At the r²SCAN level, YAuGa3 (space group I4mm) shows a dip position in the reflection spectrum of 390 nm and a reflectivity at the dip of 57 %.
According to r²SCAN, CuMnS2 (space group P-4m2) has a dip position in the reflection spectrum of 700 nm and a reflectivity at the dip of 2 %.
According to r²SCAN, Y4PdIn12 (space group Im-3m) has a dip position in the reflection spectrum of 720 nm and a reflectivity at the dip of 65 %.
At the r²SCAN level, Mg2Pd3Si (space group Cmmm) shows a dip position in the reflection spectrum of 460 nm and a reflectivity at the dip of 34 %.